When CB electrons in double perovskite TaLa2LiO6 is calculated with r²SCAN + SOC, the highest power factor over relaxation time (300 K) is 9.6 ×10¹⁰ W/(m K² s), the highest power factor over relaxation time (600 K) is 15 ×10¹⁰ W/(m K² s) and the highest power factor over relaxation time (900 K) is 16 ×10¹⁰ W/(m K² s).
When NaTbGeO4 (space group Pnma) is calculated with r2SCAN meta-GGA, the mean phonon frequency (Na) is 199 cm-1, the mean phonon frequency (Tb) is 139 cm-1, the mean phonon frequency (Ge) is 299 cm-1 and the mean phonon frequency (O) is 440 cm-1.
We ran r²SCAN+rVV10 on hexagonal antiperovskite Ba3SbN (11-20) (Ba-terminated, with BaSbN beneath) and found that its surface energy is 0.69 J/m2.
When tetragonal Cu2PdMg (space group P4/mmm) is calculated with r2SCAN meta-GGA, the states at the Fermi level per eV per atom of its element (Pd 4d) is 0.088 and the states at the Fermi level per eV per atom of its element (Cu 3d) is 0.054.
We ran HSE06 + SOC on trigonal Ir2SrP2 (space group P3221) and found that its undoped carriers of each sign (300 K) is 4.5e+15 per cm³, its undoped carriers of each sign (600 K) is 2.1e+18 per cm³ and its undoped carriers of each sign (900 K) is 2.2e+19 per cm³.
We ran r²SCAN+U shifted to the HSE06 gap on monoclinic CePb2RbCl8 (space group P2/m) and found that its refractive index at long wavelengths is 1.72, its electronic permittivity is 2.96, its refractive index at 589 nm is 1.75, its birefringence at long wavelengths is 0.055, its birefringence at 589 nm is 0.058 and its Abbe number is 38.
When CB electrons in orthorhombic PaRbF6 (space group Cmme) is calculated with HSE06 + SOC (remark: The electrons are so heavy that they may hop rather than move in bands, which the calculation assumes), the highest power factor over relaxation time (300 K) is 8.3 ×10¹⁰ W/(m K² s), the highest power factor over relaxation time (600 K) is 7.7 ×10¹⁰ W/(m K² s) and the highest power factor over relaxation time (900 K) is 6.3 ×10¹⁰ W/(m K² s).
When monoclinic C16H10N4 (space group C2) is calculated with r²SCAN + SOC, the valence spin splitting is 0.00 meV and the conduction spin splitting is 0.00 meV.
We ran r²SCAN+rVV10 on NaAg2TcF8 (space group P2/m) and found that its field gradient Vzz (Na) is -2.10 ×10²¹ V/m², its field gradient's asymmetry (Na) is 0.42, its quadrupole coupling size (Na) is 5.28 MHz, its highest NQR line (Na) is 2.71 MHz, its field gradient Vzz (Ag) is 6.99 ×10²¹ V/m² and its field gradient's asymmetry (Ag) is 0.99.
When hexagonal Sn2Pd4SrBa (space group P-6m2) is calculated with r2SCAN meta-GGA, the interband ε2 (0.5 eV) is 12, the interband ε2 (0.75 eV) is 6.0, the interband ε2 (1 eV) is 4.2, the interband ε2 (1.25 eV) is 7.1, the interband ε2 (1.5 eV) is 11 and the interband ε2 (2 eV) is 6.8.
We ran r²SCAN with HSE06's shift on melt-quenched amorphous 95SiO2-5SrO (mol%) (remark: a learned potential made the glass) and found that its calculated Tauc gap is 7.348 eV and its refractive index at 633 nm is 1.480.
When orthorhombic ZnAuPt (space group Amm2) is calculated with r2SCAN meta-GGA, the states at the Fermi level is 0.18 per eV per atom.
When trigonal RhAgRbF6 (space group P312) is calculated with r2SCAN meta-GGA, the electrons per atom (filled shells, Rb 4p) is 6.0, the band centre from the valence band top (filled shells, Rb 4p) is -8.78 eV, the electrons per atom (filled shells, Ag 4d) is 9.9, the band centre from the valence band top (filled shells, Ag 4d) is -1.04 eV, the electrons per atom (filled shells, Rh 4d) is 6.7 and the band centre from the valence band top (filled shells, Rh 4d) is -3.32 eV.
We ran r2SCAN meta-GGA on orthorhombic In5TaHf6 (space group Cmmm) and found that its formation energy is -0.20 eV/atom.
We ran r2SCAN meta-GGA on tetragonal AlNbIr2 (space group P4/mmm) and found that its phonon energy below which half of the resistivity at 77 K lies is 12 meV.
When rhombohedral PbK3Rb3I8 (space group R-3m) is calculated with r²SCAN+rVV10, the nearest neighbours (Pb–I) is 3.26 Å, the nearest neighbours (K–I) is 3.50 Å and the nearest neighbours (Rb–I) is 3.62 Å.
We ran r²SCAN+rVV10 on a film of C-type Dy2O3(110) on rhombohedral RbDyS2(11-20) and found that its work of separation is 1.03 J/m², its shortest distance across is 2.18 Å and its interface dipole is -0.79 eV.
We ran r²SCAN+rVV10 on rhombohedral PtMn3S8 (space group R-3m) (at T = 600 K) and found that its median speed (heat carriers along the best direction) is 2.4 km/s and its median lifetime (heat carriers along the best direction) is 17 ps.
When holes in monoclinic Al10Si2O19 (space group Pm) is calculated with HSE06 + SOC (remark: The holes are so heavy that they may hop rather than move in bands, which the calculation assumes), the Seebeck coefficient at 900 K (doping 1e+18 per cm³) is 806 μV/K, the Seebeck coefficient at 900 K (doping 1e+19 per cm³) is 607 μV/K, the Seebeck coefficient at 900 K (doping 1e+20 per cm³) is 408 μV/K and the Seebeck coefficient at 900 K (doping 1e+21 per cm³) is 201 μV/K.
When orthorhombic Ir2Si (space group Pnma) is calculated with r2SCAN meta-GGA, the resistivity at 300 K (a) is 39 μΩ cm, the resistivity at 300 K (b) is 47 μΩ cm and the resistivity at 300 K (c) is 56 μΩ cm.
We ran HSE06 hybrid DFT on the (130) surface of NaMg(SO4)F (space group C2/c) (ending in 2 O over OF, from the bulk band edges) and found that its surface electron affinity is 0.80 eV.
We ran r2SCAN meta-GGA on tetragonal SnGa4Zn3La2 (space group P-4m2) and found that its electrons per atom (filled shells, Ga 4s) is 1.3, its band centre from the Fermi level (filled shells, Ga 4s) is -6.72 eV, its electrons per atom (filled shells, Ga 4p) is 2.5, its band centre from the Fermi level (filled shells, Ga 4p) is -3.16 eV, its electrons per atom (filled shells, Sn 5s) is 1.2 and its band centre from the Fermi level (filled shells, Sn 5s) is -8.35 eV.
When Zr3Bi (space group I-4) is calculated with r2SCAN meta-GGA, the resistivity times mean free path along worst axis is 64.5 ×10⁻¹⁶ Ω m².
We ran DFT (PBEsol) on orthorhombic ZnHg4Se2Te3 (space group Imm2) (+1.5% shear deformation between [001] and [010]) and found that its lowest optical phonon at the zone centre (negative if imaginary) is 14.72 cm⁻¹.